r2SCAN-L predicts that MgHgSe2 [R3m] has a conventional cell volume (hexagonal axes) of 337.0 Å³ and a number of formula units Z of 3.

r2SCAN gives Si6B2As4O21 [P3] a conventional cell volume of 476.2 Å³, a number of formula units Z of 1 and a volume per atom of 14.43 Å³.

PET-OMAD-S (machine-learned potential) gives delafossite CuInO2 [R-3m] a conventional cell volume (hexagonal axes) of 163.8 Å³, a number of formula units Z of 3 and a volume per atom of 13.65 Å³.

r2SCAN gives Mn4CoNi3Al4Si4 [P-43m] a conventional cell volume of 176.1 Å³, a number of atoms in the cell of 16 and a volume per atom of 11.01 Å³.

r2SCAN+rVV10 predicts that Cs3CuTeS9 [Cmce] has a conventional cell volume of 3268 Å³ and a number of formula units Z of 8.

r2SCAN gives CaSnF6 [Fm-3m] a conventional cell volume of 602.3 Å³ and a number of formula units Z of 4.

PET-OMat-S (machine-learned potential) gives ZnZr2 [I4/mmm] a conventional cell volume of 123.1 Å³ and a number of formula units Z of 2.

HSE06 gives La4In4SeS [C2/m] a conventional cell volume of 570.3 Å³ and a number of formula units Z of 2.

r2SCAN predicts that HoAgSe2 [R3m] has a conventional cell volume (hexagonal axes, Z = 3) of 316.0 Å³ and a volume per atom of 26.33 Å³.

revPBE+D3(BJ) predicts that Zn2SSe [Cm] has a conventional cell volume (16 atoms) of 331.0 Å³ and a volume per atom of 20.69 Å³.

r2SCAN+rVV10 predicts that In3AsS3 [Cm] has a conventional cell volume of 382.6 Å³ and a number of atoms in the cell of 14.

optB86b-vdW gives CaSn2Se3 [Immm] a conventional cell volume of 323.4 Å³ and a number of formula units Z of 2.

r2SCAN predicts that ZrVGe2 [Pnnm] has a conventional cell volume of 801.6 Å³, a number of formula units Z of 12 and a volume per atom of 16.70 Å³.

GFN1-xTB (tight binding) gives Ga3Al2As2P3 [Cm] a conventional cell volume of 445.5 Å³, a number of formula units Z of 2 and a volume per atom of 22.27 Å³.

r2SCAN gives KLaOsO6 [P312] a conventional cell volume (9 atoms) of 159.3 Å³.

PET-OMat-S (machine-learned potential) gives Pb6STe5 [P-3m1] a conventional cell volume of 407.1 Å³ and a number of atoms in the cell of 12.